Na2O2 in #189; r2SCAN; largest Pockels coefficient: 0.55 pm/V; largest n3r: 1.79 pm/V; largest n3r over the permittivity along the field: 0.38 pm/V